First-principles data

crystal	space group	functional	result
SrInAlTe4	P4/nbm	r2SCAN+rVV10	B/G 1.70; longitudinal sound velocity 3.08 km s⁻¹; sound velocity vT (shear mode) 1.77 km s⁻¹; average speed of sound 1.96 km s⁻¹; θ_Debye 179 K; amorphous limit of the lattice thermal conductivity 0.35 W m⁻¹ K⁻¹
NaCl-type MgTe	-	LDA	median optical transition energy E_med 4.126 eV